Simulation summary

r2SCAN meta-GGA gives AgInCr4Se8 in F-43m a magnetic moment of 11.99 μB per formula unit. r2SCAN meta-GGA gives LiInSnF6 in R3, No. 146 a net magnetic moment of 0.00 μB/formula unit. r2SCAN meta-GGA gives MnNiAl2 in P4/mmm, No. 123 a total magnetic moment of 2.8 μB/formula unit. r²SCAN+rVV10 gives TaOF3 in P212121 a magnetic moment of 0.00 μB per formula unit. r²SCAN+U gives Fe3Ge2O8 in Cmce, No. 64 a magnetic moment of 0.00 μB per formula unit. WC gives Ca2CrO4 in I4/mmm, No. 139 (remark: another spin order may be lower) a magnetic moment of 1.95 μB/formula unit. r²SCAN+rVV10 gives Cd2SeI2 in R-3m, No. 166 a magnetic moment per formula unit of 0.00 μB. r2SCAN meta-GGA gives SnBrCl in Pnma, No. 62 a net magnetic moment of 0.00 μB/formula unit. r²SCAN+U predicts that Cs2Mg3NpF12 in R-3m, No. 166 has a magnetic moment per formula unit of 3.00 μB. r2SCAN meta-GGA gives YTiO2N in P212121, No. 19 a total magnetic moment per formula unit of 0.00 μB. r2SCAN meta-GGA gives MgFeO2 in Pmmm, No. 47 a net moment of 0.00 μB/formula unit. GGA-PBE gives WCo2Cu in P3m1, No. 156 (remark: another spin order may be lower) a M_tot per f.u. of 2.44 μB. r²SCAN+D4 predicts that LiLuC in Pnma has a magnetic moment of 0.00 μB/formula unit. r²SCANh predicts that Ca16Sn15SiO48 in P-1, No. 2 has a total spin moment of 0.00 μB/formula unit. r2SCAN meta-GGA gives Fe2V4O13 in P4/m, No. 83 a magnetic moment per formula unit of 0.00 μB. PBE+U predicts that CrBSnO5 in P3121, No. 152 (remark: another spin order may be lower) has a magnetic moment of 1.00 μB per formula unit. r²SCAN+rVV10 predicts that CdAl2SiSb4 in I-42m, No. 121 has a magnetic moment of 0.00 μB/formula unit. r2SCAN meta-GGA gives V2Co2PtNi3 in I4mm (remark: another spin order may be lower) a magnetic moment of 5.48 μB per formula unit. r²SCAN+rVV10 predicts that BiSnTe3 in P-31m, No. 162 has a magnetic moment of 0.00 μB/formula unit. optB86b-vdW predicts that Sc2Pt2SnTe in P-4m2, No. 115 has a net moment of 0.00 μB/formula unit. GGA-PBEsol predicts that Mn2NiLiSb2 in R3m, No. 160 (remark: another spin order may be lower) has a magnetic moment per formula unit of 8.45 μB. r²SCAN+rVV10 predicts that BiWSe2 in P-6m2, No. 187 has a magnetic moment of 0.00 μB per formula unit. PBE+U gives GdZnTl in P63/mmc, No. 194 a magnetic moment per formula unit of 7.48 μB. rev-vdW-DF2 gives BaFe2Sb4O14 in C2/c, No. 15 (remark: another spin order may be lower) a total magnetic moment of 7.96 μB per formula unit.